First-principles data

Stillinger-Weber (force field) gives hexagonal CdTe a volume of the conventional unit cell (4 atoms) of 135.9 Å³ and a volume per atom of 33.96 Å³.

DFT-r2SCAN predicts that Na2AcIrO6 (P21/c, #14) has a volume of the conventional unit cell (20 atoms) of 277.0 Å³ and a volume per atom of 13.85 Å³.

r²SCAN+U predicts that Cs3UCl6 (P21/c, #14) has a volume of the conventional unit cell (20 atoms) of 807.6 Å³.

DFT-r2SCAN gives Sc7Pd40AlSn8 (I4/mmm, #139) a volume of the conventional unit cell (Z = 2) of 1907 Å³.

DFT-r2SCAN predicts that Re2CoIr7 (P4/nmm) has a volume of the conventional unit cell (20 atoms) of 280.4 Å³ and a volume per atom of 14.02 Å³.

DFT-HSE06 predicts that LuScB2O6 (R-3) has a volume of the conventional unit cell (hexagonal axes, 30 atoms) of 320.1 Å³.

DFT-r2SCAN gives β-TiCu3 a volume of the conventional unit cell of 101.2 Å³, a number of formula units Z of 2 and a volume per atom of 12.65 Å³.

vdW-DF2 gives Ba2Sr2CuAgSb2 (P-4m2) a volume of the conventional unit cell of 289.3 Å³ and a number of atoms in the cell of 8.

r²SCAN+U gives Ba2HoUO6 (I4/m, #87) a volume of the conventional unit cell of 327.6 Å³ and a number of formula units Z of 2.

DFT-PBEsol gives PbSnTe2 (R-3m, #166) a volume of the conventional unit cell (hexagonal axes) of 402.9 Å³ and a number of atoms in the cell of 12.

r²SCAN+D3(BJ) predicts that Sb8Se9 (R-3m, #166) has a volume of the conventional unit cell (hexagonal axes, 51 atoms) of 1407 Å³ and a volume per atom of 27.58 Å³.

DFT-r2SCAN gives ordered SnS0.25Se0.5Te0.25 (Cmmm, #65) a volume of the conventional unit cell of 443.5 Å³ and a number of atoms in the cell of 16.

PET-OMat-S (machine-learned potential) predicts that Cd2BiAsS6 (P-31m, #162) has a volume of the conventional unit cell of 259.8 Å³, a number of formula units Z of 1 and a volume per atom of 25.98 Å³.

BEEF-vdW predicts that CSi7 (R3m) has a volume of the conventional unit cell (hexagonal axes, 24 atoms) of 429.4 Å³.

PET-OMat-S (machine-learned potential) predicts that Mg2Sc2Au3Zn (P-4m2, #115) has a volume of the conventional unit cell (Z = 1) of 148.4 Å³ and a volume per atom of 18.54 Å³.

r²SCAN+U+rVV10 predicts that Co2O3 (C2/m, #12) has a volume of the conventional unit cell of 104.2 Å³ and a number of formula units Z of 2.